DFT results

- CuAs<sub>2</sub>O<sub>6</sub> (C2/m, #12), for T = 600 K: DFT (r2SCAN) median velocity of phonons carrying heat along the worst-conducting direction 2.2 km/s, median relaxation time τ of the heat carriers in the most thermally resistive direction 5.5 ps
- Y<sub>4</sub>Ag<sub>3</sub>In (R-3m, #166): DFT (r2SCAN) free-carrier plasma energy without interband screening 3.77 eV, lowest bulk plasmon energy 11.76 eV, plasmonic quality factor −ε<sub>1</sub>/ε<sub>2</sub> at 633 nm 0.10, solar-weighted absorptance of an optically thick sample 46 %, visible light transmittance of a 10 nm film 40 %, energy width ΔE of the hyperbolic window 0.00 eV
- Ba<sub>2</sub>Sr<sub>2</sub>PdAu<sub>2</sub> (C2/m, #12): DFT (r2SCAN) V<sub>zz</sub>(Ba) 5.05 ×10²¹ V/m², EFG asymmetry (Ba) 0.08, absolute value of eQV_zz/h at the barium nucleus 28.8 MHz, highest NQR transition frequency for Ba 14.4 MHz, V<sub>zz</sub>(Sr) -4.97 ×10²¹ V/m², EFG asymmetry (Sr) 0.32
- FeRh<sub>6</sub>Ir<sub>5</sub> (Immm, #71): DFT (r2SCAN) ⟨q<sub>Bader</sub>⟩(Fe) 0.79 e, ⟨q<sub>Bader</sub>⟩(Rh) 0.02 e, ⟨q<sub>Bader</sub>⟩(Ir) -0.18 e